Computed values

compound, space group, theory, result
Rb3NaU2Te6, C2/m, r2SCAN+rVV10, nearest neighbours (U–Te) 3.08 Å; nearest neighbours (Na–Te) 3.25 Å; nearest neighbours (Rb–Te) 3.54 Å
V3PdAu, I4mm, r2SCAN meta-GGA, nearest neighbours (V–V) 2.57 Å; nearest neighbours (V–Pd) 2.62 Å; nearest neighbours (V–Au) 2.72 Å
monoclinic CsKAuSb, "P2_1/m, monoclinic", r2SCAN+rVV10, nearest neighbours (Au–Sb) 2.65 Å; nearest neighbours (K–Au) 3.60 Å; nearest neighbours (Cs–Au) 3.65 Å
monoclinic PdRuCl6, "C2/m, monoclinic", r2SCAN+rVV10, nearest neighbours (Ru–Cl) 2.26 Å; nearest neighbours (Pd–Cl) 2.32 Å
Nb5Pd4Au, P4/mmm, r2SCAN meta-GGA, nearest neighbours (Au–Au) 2.81 Å; nearest neighbours (Nb–Nb) 2.81 Å; nearest neighbours (Pd–Pd) 2.81 Å
C28H34CdN6O10, P-1, r2SCAN+rVV10, nearest neighbours (H–O) 0.98 Å; nearest neighbours (N–H) 1.03 Å; nearest neighbours (H–C) 1.08 Å; nearest neighbours (C–O) 1.22 Å; nearest neighbours (N–C) 1.33 Å; nearest neighbours (C–C) 1.38 Å
hexagonal LaHCl2, "P6_3/mmc, hexagonal", r2SCAN+rVV10, nearest neighbours (La–H) 2.33 Å; nearest neighbours (La–Cl) 2.93 Å
Rh2CuSn4, R-3m, r2SCAN meta-GGA, nearest neighbours (Rh–Cu) 2.61 Å; nearest neighbours (Rh–Sn) 2.65 Å
orthorhombic GdRuC2, "Cmcm, orthorhombic", r2SCAN meta-GGA, nearest neighbours (C–C) 1.37 Å; nearest neighbours (Ru–C) 2.14 Å; nearest neighbours (Gd–C) 2.58 Å
monoclinic SrMo2O4(AsO4)2, "P2_1/c, monoclinic", r2SCAN meta-GGA, nearest neighbours (As–O) 1.68 Å; nearest neighbours (Mo–O) 1.70 Å; nearest neighbours (Sr–O) 2.56 Å
monoclinic Ti5NbC4, "C2/m, monoclinic", r2SCAN meta-GGA, nearest neighbours (Ti–C) 2.10 Å; nearest neighbours (Nb–C) 2.21 Å
trigonal Cs3CuCd2Br9, "P-3m1, trigonal", r2SCAN+rVV10, nearest neighbours (Cu–Br) 2.59 Å; nearest neighbours (Cd–Br) 2.75 Å; nearest neighbours (Cs–Br) 3.79 Å